Calculated properties

Q: What does r2SCAN meta-GGA give for SrTi2H6 (Cm, monoclinic)?
A: The cell volume is 1457 Å³ and the number of formula units Z is 16.

Q: What does MACE-MPA-0 (machine-learned potential) give for B2 NiMn (Pm-3m, cubic)?
A: The volume of the conventional unit cell (Z = 1) is 25.26 Å³ and the volume per atom is 12.63 Å³.